Calculated properties

1. monoclinic La2Fe2Sn2C (C2/m): DFT-r2SCAN occupation n_5s per Sn atom 1.4, occupied Sn 5s band center relative to the Fermi level -7.67 eV, occupation n_5p per Sn atom 3.0, occupied Sn 5p band center relative to the Fermi level -2.41 eV, occupation n_2p per C atom 3.2, occupied C 2p band center relative to the Fermi level -3.27 eV
2. Ba4YBi3O12 (Im-3m): DFT-r2SCAN occupation n_5p per Ba atom 5.9, occupied Ba 5p band center relative to the Fermi level -12.69 eV, occupation n_4d per Y atom 1.3, occupied Y 4d band center relative to the Fermi level -3.70 eV, occupation n_6s per Bi atom 1.2, occupied Bi 6s band center relative to the Fermi level -9.34 eV
3. Ni15GeSi4 (P4/mmm): DFT-r2SCAN occupation n_3d per Ni atom 8.9, occupied Ni 3d band center relative to the Fermi level -2.15 eV, occupation n_4s per Ge atom 1.5, occupied Ge 4s band center relative to the Fermi level -9.85 eV, occupation n_4p per Ge atom 3.0, occupied Ge 4p band center relative to the Fermi level -5.04 eV
4. Cs4PbNp3O12 (Im-3m): r2SCAN+U occupation n_5p per Cs atom 5.9, band center ε_5p − E_VBM of occupied Cs states -6.20 eV, occupation n_6s per Pb atom 1.8, band center ε_6s − E_VBM of occupied Pb states -5.85 eV, occupation n_6p per Pb atom 0.9, band center ε_6p − E_VBM of occupied Pb states -3.55 eV
5. orthorhombic Tm3Fe2Ge3 (Cmcm): DFT-r2SCAN occupation n_5d per Tm atom 2.2, occupied Tm 5d band center relative to the Fermi level -2.50 eV, occupation n_3d per Fe atom 6.7, occupied Fe 3d band center relative to the Fermi level -2.58 eV, occupation n_4s per Ge atom 1.3, occupied Ge 4s band center relative to the Fermi level -9.06 eV
6. orthorhombic BaCu2GaAl2 (Cmcm): DFT-r2SCAN occupation n_4p per Ga atom 2.6, occupied Ga 4p band center relative to the Fermi level -3.27 eV, occupation n_3p per Al atom 2.7, occupied Al 3p band center relative to the Fermi level -3.03 eV
7. rhombohedral Ta2Nb2Mo3 (R-3m): DFT-r2SCAN occupation n_5d per Ta atom 4.0, occupied Ta 5d band center relative to the Fermi level -1.92 eV, occupation n_4d per Nb atom 4.3, occupied Nb 4d band center relative to the Fermi level -1.95 eV, occupation n_4d per Mo atom 5.2, occupied Mo 4d band center relative to the Fermi level -2.13 eV
8. tetragonal Sr2ScIr4Sn3 (P-4m2): DFT-r2SCAN occupation n_3d per Sc atom 1.8, occupied Sc 3d band center relative to the Fermi level -2.42 eV, occupation n_5d per Ir atom 8.3, occupied Ir 5d band center relative to the Fermi level -2.46 eV, occupation n_5s per Sn atom 1.5, occupied Sn 5s band center relative to the Fermi level -8.12 eV
9. tetragonal Ni11Ge2Te4 (P4mm): r2SCAN+rVV10 occupation n_5s per Te atom 1.8, occupied Te 5s band center relative to the Fermi level -12.33 eV, occupation n_5p per Te atom 4.3, occupied Te 5p band center relative to the Fermi level -4.30 eV
10. orthorhombic Ca2CoPdO5 (Cmc21): r2SCAN+U occupation n_3d per Co atom 7.2, band center ε_3d − E_VBM of occupied Co states -2.84 eV, occupation n_4d per Pd atom 8.0, band center ε_4d − E_VBM of occupied Pd states -4.27 eV, occupation n_2p per O atom 5.1, band center ε_2p − E_VBM of occupied O states -3.08 eV
11. monoclinic Ge5Te6 (C2/m): r2SCAN+rVV10 occupation n_4s per Ge atom 1.8, occupied Ge 4s band center relative to the Fermi level -7.61 eV, occupation n_4p per Ge atom 2.3, occupation n_5s per Te atom 1.8, occupied Te 5s band center relative to the Fermi level -11.17 eV, occupation n_5p per Te atom 4.1
12. triclinic C10H15ClCuN2O2S (P-1): r2SCAN+rVV10 occupation n_2p per C atom 2.8, band center ε_2p − E_VBM of occupied C states -5.89 eV, occupation n_2p per O atom 4.6, band center ε_2p − E_VBM of occupied O states -4.06 eV, occupation n_3p per S atom 3.8, band center ε_3p − E_VBM of occupied S states -3.89 eV